DFT results

Task: estimate the r²SCAN+rVV10 result for Na3Tm2InSe6 in C2/m.
Answer: shortest In–Se distance 2.78 Å, shortest Tm–Se distance 2.82 Å and shortest Na–Se distance 2.97 Å

Q: What does HSE03 give for U2Mo in I4/mmm?
A: The cell volume per atom is 18.4 A^3/atom.

Task: estimate the r²SCAN result for La5Fe2Au in I4/mcm.
Answer: Fe-site μ_spin magnitude (incl. SOC) 2.57 μ_B

Task: estimate the r²SCAN result for Tl3CaCu2F9 in P-3m1.
Answer: ΔHf -2.33 eV atom⁻¹

Q: What does r²SCAN+rVV10 give for Rb2TlPuSe4 in P2/m?
A: The occupation n_4p per Rb atom is 6.0, the barycentre of the filled part of the Rb 4p band referenced to the Fermi energy is -11.35 eV, the occupation n_6s per Tl atom is 1.4, the barycentre of the filled part of the Tl 6s band referenced to the Fermi energy is -5.58 eV, the occupation n_6p per Tl atom is 1.3 and the occupation n_6d per Pu atom is 2.2.

Task: estimate the HSE06 result for an oxygen–hafnium divacancy (V_O–V_Hf) in polar orthorhombic hafnium dioxide in Pca21 (remark: the host may rearrange around v_Hf–v_O(+2); a lower state of v_Hf–v_O(+2) may be missing; the host may rearrange around v_Hf–v_O(+1)).
Answer: trap level Et − Ev (+/2+) 1.34 eV and trap depth Ec − Et (+/2+) 4.74 eV

Task: estimate the optB88-vdW result for a neutral Ge-on-Ni antisite in Pt2Ni2GeSi in P4mm (24-atom cell, from the pure elements) (remark: doubtful: it includes the strain energy of another functional's geometry).
Answer: defect formation energy 3.82 eV

Task: estimate the r²SCAN+rVV10 result for Ba2Pd6BiTe in C2/m.
Answer: imaginary dielectric function ε2 (interband only) at 3 eV 9.3 and imaginary dielectric function ε2 (interband only) at 5 eV 4.6

Task: estimate the HSE06 result for a strontium-on-silver substitution (Sr_Ag) in AgGaTeSe in Cc.
Answer: trap level Et − Ev (0/+) 1.28 eV and trap depth Ec − Et (0/+) 0.01 eV

Q: What does r²SCAN+rVV10 give for chalcopyrite cadmium tin diphosphide in I-42d?
A: The E_hull is 0.0 meV atom⁻¹, the cohesive energy is 3.14 eV atom⁻¹, the ρ_calc is 4.82 g/cm^3 and the DFT+SOC formation energy is -0.162 eV atom⁻¹.
When CdSnP2 (I-42d) is measured, the density is 4.853 g/cm³ (chalcopyrite, X-ray) and the formation enthalpy is -89.8 kJ/mol, or -0.233 eV/atom.

Task: estimate the HSE06 result for KFeAs2O7 in P-1.
Answer: computed bandgap energy 4.16 eV

Q: What does rVV10+U give for ErPtSb in F-43m?
A: The cell volume per atom is 24.3 A^3/atom.

Task: estimate the r²SCAN result for Mn2TiS4 in Cm (temperature: 300 K).
Answer: 50% thermal conductivity accumulation frequency 54 1/cm and 90% thermal conductivity accumulation frequency 146 1/cm

Task: estimate the r²SCAN result for CaUO4 in R-3m.
Answer: ΔHf -3.48 eV atom⁻¹
Experiment gives it a formation enthalpy of -478.4 kcal/mol (298 K).

Task: estimate the PBEsol result for Ni3Pt in I4/mmm.
Answer: plasma frequency of the majority-spin carriers 3.9 eV, majority-spin electronic density of states N_↑(EF) 0.23 per eV per atom, λ (majority spin) 0.089, electron–phonon transport coupling constant λtr for majority-spin carriers 0.095, spin-resolved plasma frequency (minority channel) 3.9 eV and density of states at the Fermi energy in the minority spin channel 1.48 per eV per atom

Q: What does r²SCAN give for LaVOTe2 in C2/m?
A: The plasma frequency is 1.21 eV, the rms electron group velocity at EF is 1.72 ×10⁵ m/s, the figure of merit ρ0λ is 86.2 ×10⁻¹⁶ Ω m², the minimum plasma frequency is 0.36 eV, the largest principal plasma frequency is 1.47 eV and the product of resistivity and electron mean free path along the most favourable axis is 54.8 ×10⁻¹⁶ Ω m².

Q: What does r²SCAN give for La2RhSi3 in Fmmm?
A: The principal EFG component Vzz at the Rh site is 17.2 ×10²¹ V/m² and the ηQ(Rh) is 0.08.

Q: What does r²SCAN+rVV10 give for Tl2TcBr5Cl in I4mm?
A: The E_hull is 2 meV atom⁻¹, the cohesive energy is 3.11 eV atom⁻¹, the ρ_calc is 5.98 g/cm^3 and the DFT+SOC formation energy is -0.839 eV atom⁻¹.

Q: What does r²SCAN give for dolomite (calcium magnesium dicarbonate)?
A: The wavenumber of the highest-lying longitudinal polar phonon is 1585 1/cm.

Task: estimate the r²SCAN+rVV10 result for Am2Se2S in Cmcm.
Answer: Se-site μ_spin magnitude (incl. SOC) 0.18 μ_B, S-site μ_spin magnitude (incl. SOC) 0.15 μ_B and total spin moment M_spin with spin–orbit coupling (SOC) 11.71 μB per formula unit

Task: estimate the r²SCAN result for Mg2Pt3O8 in R-3m.
Answer: cell volume per atom 11.7 A^3/atom

Task: estimate the r²SCAN result for SrAu5Si2 in Immm.
Answer: density of states at the Fermi level 0.29 per eV per atom

Task: estimate the PBEsol result for zircon-type LuVO4 in I41/amd (-1.5% biaxial strain in the (001) plane).
Answer: electron band mass 1.08 mₑ

Q: What does r²SCAN give for Ni2MnS4 in Imma?
A: The occupation n_3d per Ni atom is 8.6, the barycentre of the filled part of the Ni 3d band referenced to the Fermi energy is -2.65 eV, the occupation n_3d per Mn atom is 5.3, the barycentre of the filled part of the Mn 3d band referenced to the Fermi energy is -3.74 eV, the occupation n_3p per S atom is 4.7 and the barycentre of the filled part of the S 3p band referenced to the Fermi energy is -4.19 eV.